tetragonal Cs2MnBr2Cl4 (I4/mmm)
functional: r2SCAN+U+rVV10
net moment: 0.00 μB/formula unit